DFT results

Crystal, Space group, Functional, Result
monoclinic MgCu₂SiS₂Se₂, "C2, No. 5", PET-OMAD-S (machine-learned potential), cell volume V (16 atoms) 316.9 Å³
Ga4Al4N5As3, P3m1, r²SCAN, cell volume (Z = 1) 239.1 Å³
half-Heusler ZrRhSb, -, r²SCAN, conventional cell volume (12 atoms) 249.7 Å³; volume per atom 20.80 Å³
monoclinic Co₂Ga₅Ge, "C2/m, No. 12", r²SCAN, cell volume (Z = 4) 492.2 Å³
monoclinic Bi₄ZnO₉, "P2/c, No. 13", r²SCAN, cell volume (Z = 2) 403.2 Å³
NaInO2, I-42d, GGA-PBEsol, volume of the conventional unit cell (Z = 4) 250.3 Å³
trigonal Ti₃GaN₄, "P3m1, No. 156", GFN1-xTB (tight binding), unit cell volume (Z = 1) 83.88 Å³; volume per atom 10.48 Å³
hexagonal CaZnGe, "P6₃/mmc, No. 194", r²SCAN, volume of the conventional unit cell 129.7 Å³; number of formula units Z 2
cubic TeO₂, "Ia3̄, No. 206", HSE06, volume of the conventional unit cell 1572 Å³; number of atoms in the cell 96
orthorhombic Mg₂Ge₂C₂SeS, "Fmm2, No. 42", PBE+D3, cell volume 562.8 Å³; number of formula units Z 4
CsCl-type AlRu, -, RPBE, cell volume V (Z = 1) 27.68 Å³
monoclinic TaIrTe₄, "P2/m, No. 10", r2SCAN+rVV10, cell volume V 165.4 Å³; number of atoms in the cell 6
orthorhombic LaPt₂P, "Cmmm, No. 65", GGA-PBEsol, conventional cell volume 304.9 Å³; number of atoms in the cell 16
TiCuB, P-3m1, mBEEF, unit-cell volume (Z = 2) 68.63 Å³
monoclinic TiWO₄, "Pc, No. 7", r²SCAN, cell volume V (12 atoms) 121.1 Å³
Ti4Ru7As6, Im-3m, r²SCAN, unit cell volume (34 atoms) 505.6 Å³